Calculated properties

[r2SCAN] Ga2BP3 (P3m1): unit-cell volume = 105.7 Å³, number of formula units Z = 1
[PET-OMat-S (machine-learned potential)] AgFeRh4AlGa (No. 119): unit-cell volume (Z = 4) = 456.0 Å³
[r2SCAN] Fe5Ni4 (No. 139): unit-cell volume (Z = 2) = 203.6 Å³, volume per atom = 11.31 Å³
[rVV10] chalcopyrite ZnSiP2 (I-42d): unit-cell volume (16 atoms) = 312.6 Å³
[PBE] Cr3AlB4 (No. 47): unit-cell volume = 69.76 Å³, number of formula units Z = 1
[BEEF-vdW] CuZnAl4 (I41/amd): unit-cell volume (24 atoms) = 410.7 Å³
[LDA] AgAuS (Cmcm): unit-cell volume = 221.7 Å³, number of atoms in the cell = 12
[PBE+U] SbVO3F (P21/c): unit-cell volume (24 atoms) = 337.4 Å³, volume per atom = 14.06 Å³
[HSE06] Pt2B (No. 136): unit-cell volume = 79.26 Å³, number of formula units Z = 2, volume per atom = 13.21 Å³
[LDA] CI2Se4 (No. 33) (remark: doubtful: it relaxed to a cell whose proportions differ from the given one's by over 8%): unit-cell volume (28 atoms) = 782.3 Å³
[r²SCAN+U] Ag3Cu8AuO6 (No. 2): unit-cell volume = 260.6 Å³, number of formula units Z = 1, volume per atom = 14.48 Å³
[r²SCAN+rVV10] boron trihydride (No. 176): unit-cell volume (8 atoms) = 74.64 Å³
[HISS] Cr3Sn (Pm-3n): unit-cell volume (Z = 2) = 103.4 Å³
[rev-vdW-DF2] PdO2 (P-3m1): unit-cell volume (Z = 1) = 34.59 Å³
[PBEsol] YRu4Pb6 (No. 121): unit-cell volume = 489.8 Å³, number of atoms in the cell = 22, volume per atom = 22.26 Å³
[HSE06] TiNb2AlC2 (No. 194): unit-cell volume (12 atoms) = 154.4 Å³